Computed values

According to PET-OMAD-S (machine-learned potential), Nb₆SnSb (space group Pm3̄) has a mean linear expansion coefficient α at 300 K of 8.517 ppm/K, a thermodynamic Grüneisen parameter γ_th at 300 K of 1.864, an isobaric heat capacity at 300 K of 193.12 J/(mol K) and an entropy at 298.15 K of 274.48 J/(mol K).
At the PET-OMAD-S (machine-learned potential) level, CuPt (space group P-6m2) shows an entropy at 298.15 K of 74.72 J/(mol K).
At the PBEsol, harmonic level, thallium tetrafluoroaluminate (TlAlF4) (space group C2/c) shows a top-to-bottom frequency ratio of the lowest-lying gap in the PBEsol phonon spectrum (1 when there is no gap) of 1, a zero-point vibrational energy calculated with PBEsol of 52.4 meV/atom, a vibrational entropy at 298 K (PBEsol) of 170.4 J/(mol K) and a constant-volume heat capacity at 298 K (PBEsol, harmonic approximation) of 123.6 J/(mol K).
According to r2SCAN, harmonic, at constant volume, CsRb₂Ag₃Bi₂ (space group R3m) (element: Rb) has a harmonic heat capacity C_V at 298 K (r2SCAN) of 197.6 J/(mol K).
According to r2SCAN, harmonic, at constant volume, L21 HfMnRh₂ has a harmonic heat capacity C_V at 298 K (r2SCAN) of 94.8 J/(mol K).
At the PET-OMat corrected by r2SCAN, by thermodynamic integration level, HoAl (space group Pbcm) shows a melting temperature of 1474 K, a heat of fusion by a potential corrected by DFT of 35.8 kJ/mol and a volume change on melting (DFT-corrected potential) of 5.0 %. Experimentally, HoAl (Pbcm) has a melting point of 1115 °C (incongruent (peritectic decomposition)).
According to PBEsol, harmonic, at constant volume, thallium tetrachlorogallate (TlGaCl4) (space group I4₁/a) has a constant-volume heat capacity at 298 K (PBEsol, harmonic approximation) of 141.0 J/(mol K).
At the PBEsol, harmonic level, NeIr4P12 (space group Im-3) (element: Ne) shows a top-to-bottom frequency ratio of the lowest-lying gap in the PBEsol phonon spectrum (1 when there is no gap) of 1.21, a zero-point vibrational energy calculated with PBEsol of 56.7 meV/atom, a vibrational entropy at 298 K (PBEsol) of 345 J/(mol K), an average Ne vibrational frequency (PBEsol) of 162 1/cm, a neon mean force constant ⟨F⟩ calculated with PBEsol of 32 N/m and a PBEsol rms displacement of Ne along one axis at 0 K of 0.0723 Å.